Computed values

Formula & Space group & Method & Theoretical smallest valence-to-conduction band separation at the same k-point [eV] \\
\hline
TcO(SO4) & C2/c & DFT-HSE06 & 1.88 \\